Simulation summary

ReB2-type RuB₂ / r2SCAN meta-GGA / conventional cell volume (6 atoms) 53.32 Å³
TaPt5 in P2/m / HSE12s / conventional cell volume (6 atoms) 92.07 Å³ / volume per atom 15.35 Å³
NiSi in No. 225 / PET-OMat-S (machine-learned potential) / conventional cell volume (8 atoms) 106.7 Å³ / volume per atom 13.34 Å³
Mo2IrCo in P3m1 / DFT (PBEsol) / conventional cell volume 55.51 Å³ / number of atoms in the cell 4
Zr3O2 in R-3c / DFT (PBEsol) / conventional cell volume (hexagonal axes) 420.8 Å³ / number of formula units Z 6 / volume per atom 14.03 Å³
Cd4HgSe5 in Imm2 / Stillinger-Weber (force field) / conventional cell volume 555.5 Å³ / number of atoms in the cell 20
B₃AsO₆ in No. 146 / r2SCAN meta-GGA / conventional cell volume (hexagonal axes) 352.2 Å³ / number of formula units Z 3
LiAgF₂ in No. 166 / r2SCAN+rVV10 / conventional cell volume (hexagonal axes, 12 atoms) 139.1 Å³
Na16Hg3Te8 in R-3m / r2SCAN+rVV10 / conventional cell volume (hexagonal axes, Z = 3) 2517 Å³
Fr2OsO3 in P63/mmc / r2SCAN+rVV10 / conventional cell volume 342.5 Å³ / number of formula units Z 2
BePdF₆ in No. 2 / r2SCAN+rVV10 / conventional cell volume 199.7 Å³ / number of atoms in the cell 16
BaMg₃La₂ in No. 123 / PET-MAD-S 1.6 (machine-learned potential) / conventional cell volume 207.4 Å³ / number of formula units Z 1